CdMg4Te5 in I-4m2
functional: GGA-PBEsol
lowest Γ-point phonon frequency excluding acoustic modes (imaginary reported as negative): 34.21 cm-1
mean high-frequency relative permittivity: 6.111
Gruneisen gamma at 300 K: 0.194
Cp at 300 K: 236.6 J/(mol K)
entropy S at T = 298.15 K: 413.6 J/(mol K)
orientationally averaged refractive index in the long-wavelength limit: 2.472

PtNi3Ba2P8 in P-4m2
functional: PBEsol+DMFT
Sommerfeld coefficient γ: 11.62 mJ/(mol K²)